Calculated properties

crystal, space group, case, theory, remark, result
Cl8Cs3Fe2, C2/m, -, r²SCAN+U+rVV10, -, site moments (Fe) 3.73 μB
In2Li2Mg2NiRh, P-4m2, -, r2SCAN, -, "electrons per atom (filled shells, In 5p) 3.0; band centre from the Fermi level (filled shells, In 5p) -2.61 eV"
Ca2SnTe3, Immm, -1% uniaxial strain along [010], PBEsol, -, lowest optical phonon at the zone centre (negative if imaginary) 52.75 cm⁻¹
BaSrCuO3, C2/m, at 300 K, r2SCAN, -, frequency below which heat is carried (50%) 54 cm-1; frequency below which heat is carried (90%) 199 cm-1
Ge2La6RuS14, P3, -, r2SCAN, signs depend on the cell's orientation, piezoelectric stress coefficient (e11) 0.00 C/m²; piezoelectric stress coefficient (e14) 0.04 C/m²; piezoelectric stress coefficient (e15) 0.20 C/m²; piezoelectric stress coefficient (e22) -0.03 C/m²; piezoelectric stress coefficient (e31) 0.53 C/m²; piezoelectric stress coefficient (e33) -0.37 C/m²
Ag2Ga2SeTe3, C2, "hydrogen interstitial, in the growth that favours it most", r²SCAN+rVV10 with HSE06 band edges, -, formation energy with Fermi level at valence band top (charge +1) 1.10 eV; formation energy with Fermi level at valence band top (charge -1) 2.51 eV
Pt(111) on Al2O3(0001) (corundum structure), -, -, r²SCAN+rVV10 with HSE06 band edges, -, electron barrier 6.22 eV
C2WY2, P4_2/mnm, -, r2SCAN, -, computed band gap 0.00 eV
Br6Cl2Ga2Mn, C2/m, -, r²SCAN+U+rVV10, -, mean electron mass 0.59 m_e
AsGePZn, R3m, -, r2SCAN, -, volume 21.4 Å³/atom
Hf2Mn5B4, Fmmm, -, r2SCAN, -, computed band gap with spin-orbit coupling 0.00 eV
BaIO6Rh, P312, "(11-20) slab, 10.5 Å film", LDA, -, surface electron affinity 4.77 eV
F6FeSn, P-1, -, r²SCAN+U, -, net moment 0.00 μB/atom
SrTeSe2, Pmn21, -, r²SCAN+rVV10, -, bulk over shear modulus 2.28; longitudinal sound speed 3.04 km/s; transverse sound speed 1.60 km/s; mean sound speed 1.79 km/s; Debye temperature 169 K; minimum lattice thermal conductivity 0.35 W/(m K)
ordered In0.5Ga0.5F2, Cc, -, r2SCAN, -, density 4.96 g/cm³; energy above competing phases -6 meV/atom; cohesive energy 3.99 eV/atom
GeO5ScY, C2/c, "(11-2) slab, outermost layer O, subsurface O and O, from the bulk band edges", r2SCAN, -, surface electron affinity 2.46 eV
SeTeY, Immm, -, r²SCAN+rVV10, -, interband ε2 (3 eV) 3.7; interband ε2 (5 eV) 9.2
Ir2Ni2Rh3, P-1, -, r2SCAN, -, plasma frequency 4.67 eV; rms Fermi velocity 2.89 ×10⁵ m/s; resistivity times mean free path 7.36 ×10⁻¹⁶ Ω m²; lowest plasma frequency 4.23 eV; highest plasma frequency 4.99 eV; resistivity times mean free path along best axis 6.55 ×10⁻¹⁶ Ω m²
Fm-3m Fe3Si(110) on I4/mcm Fe2B(101), -, -, r²SCAN+rVV10, -, work of separation 4.12 J/m²; shortest distance across 2.10 Å; contact potential 0.56 eV
Co2K2Na4O5, P4_2/mnm, -, r²SCAN+U, has imaginary modes; without LO-TO splitting, top optical phonon 698 cm-1
BaCrN3, P21/m, -, r2SCAN, -, net moment 0.20 μB/atom
BiMgPd6, P4/mmm, -, PBEsol+SOC, -, plasma energy 3.5 eV; root mean square Fermi speed 0.33 ×10⁶ m/s; coupling weighted logarithmic mean phonon energy 10 meV; coupling weighted root mean square phonon energy 12 meV; lambda times mean square phonon energy 47 meV²; phonon energy below which half of lambda lies 10 meV
Li2GaBO4, I-4, -, r²SCAN shifted to the HSE06 gap, -, refractive index at 589 nm (across c) 1.70; refractive index at 589 nm (along c) 1.72
AlBaNbO5, C2/c, niobium on the aluminum site, r²SCAN with HSE06 band edges, further charges may be stable, emission width at 300 K (hole capture at charge +1) 0.65 eV
Li2NiO4Zr, I-4m2, -, r²SCAN+U shifted to the HSE06 gap, -, onset of direct absorption at 1 per μm 5.05 eV; computed onset above band gap 0.76 eV; onset of direct absorption at 10 per μm 5.14 eV; direct absorption at 589 nm 0.00 per μm; efficiency of an ideal solar cell 0.5 μm thick by direct absorption 0.0 %
AgF7Ru, P2_1/c, -, r²SCAN+rVV10, -, computed layer band gap 0.85 eV
PuSe, R-3m, -, r2SCAN, -, interband ε2 (3 eV) 4.5; interband ε2 (5 eV) 4.6
Cu2I4RbTl, I222, -, r²SCAN+rVV10, -, energy above hull 86 meV/atom; cohesive energy 2.78 eV/atom; density 5.25 g/cm³; formation energy with spin-orbit coupling -0.593 eV/atom
BeMgP4Sn2, I-4, "tin on the magnesium site, in the growth that favours it most", r²SCAN with HSE06 band edges, further charges may be stable, formation energy with Fermi level at valence band top (charge +2) -1.28 eV; formation energy with Fermi level at valence band top (charge +1) 0.20 eV; formation energy with Fermi level at valence band top (charge 0) 1.88 eV
Al7CaCu4Pb, P1, far pair, PBEsol, doubtful: the reference from which the result counts may be unsound, interaction energy of the pair (negative for attraction) 0.147 eV
3R-tungsten disulfide, -, "interstitial tungsten, in the growth that favours it most", r²SCAN+rVV10 with HSE06 band edges, further charges may be stable, formation energy with Fermi level at valence band top (charge +3) 4.07 eV; formation energy with Fermi level at valence band top (charge +2) 3.60 eV; formation energy with Fermi level at valence band top (charge +1) 3.94 eV; formation energy with Fermi level at valence band top (charge 0) 4.83 eV
BaBiPS4, C2/m, -, HSE06, -, computed band gap 0.00 eV